* tetragonal Hf2Pt9Bi (space group P4/mmm): r²SCAN energy above the convex hull 68 meV atom⁻¹, cohesive energy of the solid 6.27 eV per atom, density of states at the Fermi energy 0.29 per eV per atom, unrenormalized Sommerfeld coefficient γ_0 8.3 mJ/(mol K²), crystal density 19.3 g cm⁻³, heat of formation with spin-orbit effects included -0.707 eV per atom
* BaTaRuAs2 (space group I-4m2): r²SCAN energy above the convex hull 69 meV atom⁻¹, cohesive energy of the solid 5.19 eV per atom, density of states at the Fermi energy 0.55 per eV per atom, unrenormalized Sommerfeld coefficient γ_0 6.45 mJ/(mol K²), crystal density 8.44 g cm⁻³, heat of formation with spin-orbit effects included -0.785 eV per atom